{"formula": "CaSb2F12", "sg": "C2", "xc": "r2SCAN+rVV10 shifted to the HSE06 gap", "long-wavelength index of refraction": 1.45, "ε_∞": 2.10, "n(589 nm)": 1.46, "long-wavelength birefringence": 0.004, "optical birefringence at 589 nm": 0.005, "Abbe number": 84}
{"formula": "half-Heusler BiHfRh", "xc": "r2SCAN shifted to the HSE06 gap", "long-wavelength index of refraction": 4.17, "ε_∞": 17.4, "n(589 nm)": 4.69, "direct optical absorption onset E_onset at 1 μm⁻¹ [eV]": 0.79, "calculated E_onset − E_g [eV]": 0.04, "direct optical absorption onset E_onset at 10 μm⁻¹ [eV]": 1.78}
{"formula": "K2PuF7", "sg": "C2/c", "xc": "r2SCAN shifted to the HSE06 gap", "long-wavelength index of refraction": 1.65, "ε_∞": 2.72, "n(589 nm)": 1.69, "long-wavelength birefringence": 0.083, "optical birefringence at 589 nm": 0.097, "Abbe number": 18}
{"formula": "Ba3Ga2Sb4", "sg": "C2/c", "xc": "r2SCAN+rVV10 shifted to the HSE06 gap", "long-wavelength index of refraction": 3.40, "ε_∞": 11.5, "n(589 nm)": 4.25, "long-wavelength birefringence": 0.251, "optical birefringence at 589 nm": 0.562, "direct optical absorption onset E_onset at 1 μm⁻¹ [eV]": 1.32}